NbNi2TeSe [Pnma, no. 62] by r²SCAN+rVV10 -> lightness (L*) 74, redness (a*) 4, b* value 0.00, colour coordinate C* (CIELAB) 4
Zr2Ni2Si3 [Cmcm] by r²SCAN -> lightness (L*) 77, redness (a*) 0.00, b* value 5, colour coordinate C* (CIELAB) 5
BaSrBi4 [Pm] by r²SCAN+rVV10 -> lightness (L*) 77, redness (a*) 1, b* value -1, colour coordinate C* (CIELAB) 1
BaAu4In2 [I4/mcm, no. 140] by r²SCAN -> lightness (L*) 81, redness (a*) 1, b* value -1, colour coordinate C* (CIELAB) 2
LaRhIn5 [P4/mmm, no. 123] by r²SCAN -> lightness (L*) 82, redness (a*) -1, b* value 3, colour coordinate C* (CIELAB) 3